DFT results

DFT (PBEsol) gives Ti4PdPt3Sn4 [P-43m] a conventional cell volume of 232.2 Å³ and a number of formula units Z of 1.

rSCAN predicts that Al2AsSb [No. 115] has a unit cell volume of 104.1 Å³ and a number of formula units Z of 1.

PBE+D3(BJ) gives SnGe3 [P3m1] a unit cell volume (4 atoms) of 105.7 Å³.

DFT (PBEsol) predicts that HfSi2 [No. 181] has a unit cell volume of 141.9 Å³ and a number of atoms in the cell of 9.

DFT (PBEsol) predicts that Ca2La4Sn2ON [No. 139] has a unit cell volume of 487.1 Å³ and a number of atoms in the cell of 20.

r2SCAN meta-GGA predicts that Zn2HfGeO6 [No. 12] has a volume of the conventional unit cell (Z = 4) of 493.2 Å³.

HSE06 hybrid DFT predicts that Mg10Ag12CdPb [No. 12] has a volume of the conventional unit cell (48 atoms) of 906.8 Å³ and a volume per atom of 18.89 Å³.

r2SCAN meta-GGA predicts that MgNi4Al3 [R-3m] has a volume of the conventional unit cell (hexagonal axes, Z = 3) of 291.4 Å³.

DFT (PBEsol) predicts that BeHgZn2S4 [No. 160] has a conventional cell volume (hexagonal axes, Z = 3) of 462.8 Å³ and a volume per atom of 19.28 Å³.

r2SCAN+rVV10 predicts that AlPTe3Se [No. 1] has a conventional cell volume of 185.3 Å³ and a number of atoms in the cell of 6.

r2SCAN meta-GGA gives fluorite ThO2 a conventional cell volume (Z = 4) of 175.8 Å³ and a volume per atom of 14.65 Å³.

r2SCAN meta-GGA predicts that NaAuSc2O4 [No. 164] has a cell volume V of 101.5 Å³, a number of atoms in the cell of 8 and a volume per atom of 12.69 Å³.

PET-MAD-S 1.6 (machine-learned potential) gives BaMg2AgZn [No. 107] a unit cell volume of 261.3 Å³ and a number of formula units Z of 2.

r2SCAN meta-GGA predicts that V4CN3 [No. 156] has a cell volume of 86.48 Å³ and a number of atoms in the cell of 8.

r2SCAN meta-GGA predicts that TiW2C3 [No. 166] has a unit cell volume (hexagonal axes, Z = 3) of 182.5 Å³.

PET-OMat-S (machine-learned potential) gives Sn2Si2Ge3C [No. 8] a unit cell volume (Z = 2) of 352.3 Å³.